1. YSc$_{2}$MgAu$_{4}$ intermetallic [R$\bar{3}$m, no. 166]: r2SCAN V$_{zz}$ at the Y nucleus -4.97 ×10²¹ V/m², EFG asymmetry parameter η at the Y site 0.00, V$_{zz}$ at the Sc nucleus 2.94 ×10²¹ V/m², EFG asymmetry parameter η at the Sc site 0.00, magnitude of the Sc quadrupole coupling constant 15.6 MHz, highest-frequency Sc NQR line 3.35 MHz
2. Cu2Au6Al [C2/m]: r2SCAN V$_{zz}$ at the Cu nucleus -0.69 ×10²¹ V/m², EFG asymmetry parameter η at the Cu site 0.37, magnitude of the Cu quadrupole coupling constant 3.69 MHz, highest-frequency Cu NQR line 1.89 MHz, V$_{zz}$ at the Al nucleus 1.42 ×10²¹ V/m², EFG asymmetry parameter η at the Al site 0.70